First-principles data

[DFT-r2SCAN] BeBr4Li2 [I-42m, no. 121]: unit-cell volume (14 atoms) = 368.3 Å³
[r²SCAN+rVV10] Zn2O(CN2) [C2/c]: unit-cell volume = 289.7 Å³, number of formula units Z = 4
[DFT-PBEsol] KPPt3 [P4mm, no. 99]: unit-cell volume = 88.40 Å³, number of atoms in the cell = 5, volume per atom = 17.68 Å³
[DFT-r2SCAN] BrCaCsO6Sr [R3, no. 146]: unit-cell volume (hexagonal axes, 30 atoms) = 491.1 Å³
[DFT-r2SCAN] Al5Mo [Amm2, no. 38]: unit-cell volume (Z = 2) = 184.9 Å³
[r²SCAN+U+rVV10] MnGa2I6Cl2 [C2/m]: unit-cell volume (Z = 2) = 799.0 Å³, volume per atom = 36.32 Å³
[DFT-PBEsol] Au2Mg4Ni [R-3m, no. 166]: unit-cell volume (hexagonal axes) = 374.7 Å³, number of formula units Z = 3
[PET-OMAD-S (machine-learned potential)] Al2Ga3InN6 [P3m1, no. 156]: unit-cell volume = 140.7 Å³, number of atoms in the cell = 12
[vdW-DF-cx] ordered Rb0.5K1.5NaAs [P3m1, no. 156]: unit-cell volume = 263.4 Å³, number of atoms in the cell = 8
[PBE+U] GdIn4Mn [Cmcm, no. 63]: unit-cell volume (Z = 4) = 573.1 Å³
[DFT-r2SCAN] Al3Hf2Ti2 [P6/mmm, no. 191]: unit-cell volume (Z = 1) = 124.8 Å³, volume per atom = 17.83 Å³
[DFT-PBEsol] NbO [Pm-3m, no. 221]: unit-cell volume (Z = 3) = 73.50 Å³
[DFT-HSE06] C3Ca2 [C2/m, no. 12]: unit-cell volume (10 atoms) = 146.0 Å³
[r²SCAN+U] Al2O10TiV2 [P-1, no. 2]: unit-cell volume (Z = 2) = 333.6 Å³
[DFT-r2SCAN] KH2N [P21212]: unit-cell volume (8 atoms) = 101.2 Å³
[DFT-r2SCAN] Al2C3Zr5 [R-3m, no. 166]: unit-cell volume (hexagonal axes) = 496.8 Å³, number of atoms in the cell = 30